{"compound": "ZnCdS2", "space_group": "P4/mmm", "method": "r2SCAN", "remark": "doubtful: the cell and its end members may not have kept one structure", "ΔH_mix relative to CdS (Fm-3m) and ZnS (Fm-3m) [meV atom⁻¹]": 58.98}
{"compound": "TlCuPaTe4", "space_group": "P2_1/m", "method": "r2SCAN+rVV10", "Te 5p projected DOS at the Fermi level (states/eV per Te atom)": 0.078}
{"compound": "NdTl", "space_group": "Pm-3m", "method": "r2SCAN", "absolute Raman scattering efficiency of the strongest line [×10⁻⁹ per cm per sr]": 0, "combined scattering efficiency of all Raman-active modes [×10⁻⁹ per cm per sr]": 0}
{"compound": "rhombohedral Bi2GeTe4 (0001)/hexagonal AlN (11-20) interface", "method": "r2SCAN+rVV10 with HSE06 band edges", "VBM of Bi2GeTe4 relative to AlN [eV]": 1.29}
{"compound": "a-Ge25Sb9Te5Se61", "method": "r2SCAN+rVV10", "remark": "a learned potential made the glass", "density (d) [g cm⁻³]": 4.524, "tensile modulus [GPa]": 17.050, "average coordination number": 2.610, "mean bond distance [Å]": 2.453, "energy of formation [eV per atom]": -0.184}
{"compound": "MgCd3Se2S2", "space_group": "Cmm2", "method": "LMBJ", "electron effective mass m* [m_e]": 0.24}
{"compound": "SnSe/Bi2Te2Se heterobilayer", "method": "r2SCAN+rVV10 with HSE06 band edges", "remark": "unreliable, as it has next to no gap", "CBM of SnSe relative to Bi2Te2Se [eV]": 1.70}
{"compound": "Ni3AuN", "space_group": "Pm-3m", "method": "r2SCAN", "remark": "metallic, and in good metals electrons carry most of the heat", "bulk-to-shear modulus ratio": 3.15, "vl [km/s]": 5.21, "shear sound velocity [km/s]": 2.46, "average acoustic velocity [km/s]": 2.77, "Debye temp. [K]": 371, "theoretical minimum κL [W/(m K)]": 1.1}